PBEsol+DMFT predicts that HfTiGe (P4/nmm) has a γ_el of 6.849 mJ/(mol K²). PBEsol+DMFT gives NiCoS2 (P-4m2) a γ_el of 15.904 mJ/(mol K²). PBEsol+DMFT predicts that Hf2RuRh (P4/mmm) (1 + 1 superlattice) has a γ_el of 6.016 mJ/(mol K²). PBEsol+DMFT gives IrRhCo2 (I-4m2) a γ_el of 28.372 mJ/(mol K²). PBEsol+DMFT gives Pd6HfSn (Fm-3m) a γ_el of 3.760 mJ/(mol K²). PBEsol+DMFT predicts that a (10-10) film of Sc6MnAs2 (approximately 12 Å thick, indexed in the ordered unit cell, with La on the outermost Sc sites) has a γ_el of 22.176 mJ/(mol K²). PBEsol+DMFT gives Ni2InSn3 (P42/mcm) a γ_el of 7.680 mJ/(mol K²). PBEsol+DMFT gives Zr4NiGaN2 (P-6m2) (biaxial ε_∥ = +1.5%, (0001) plane) a γ_el of 17.976 mJ/(mol K²).